| formula | space group | functional | result |
|---|---|---|---|
| LaMnFeIr2As12 | P-1 | DFT-PBE | cell volume V (17 atoms) 307.8 Å³ |
| Ni1 Pt1 Rh1 W1 | I-4m2, no. 119 | DFT-PBEsol | cell volume (8 atoms) 108.3 Å³ |